DFT results

When MoRh6Pt2 (C2/m) is calculated with DFT (r2SCAN), the bare plasma frequency ωpl is 4.57 eV, the rms Fermi velocity ⟨v_F²⟩^(1/2) is 3.38 ×10⁵ m/s, the resistivity–mean free path product (ρλ) is 8.96 ×10⁻¹⁶ Ω m², the min. plasma freq. is 4.44 eV, the Drude plasma energy (maximum over directions) is 4.72 eV and the figure of merit ρλ along the optimal transport axis is 8.45 ×10⁻¹⁶ Ω m².

When Ga5Ru6Ti (Cmmm) is calculated with DFT (r2SCAN), the bare plasma frequency ωpl is 4.66 eV, the rms Fermi velocity ⟨v_F²⟩^(1/2) is 3.81 ×10⁵ m/s, the resistivity–mean free path product (ρλ) is 9.92 ×10⁻¹⁶ Ω m², the min. plasma freq. is 4.16 eV, the Drude plasma energy (maximum over directions) is 4.94 eV and the figure of merit ρλ along the optimal transport axis is 9.01 ×10⁻¹⁶ Ω m².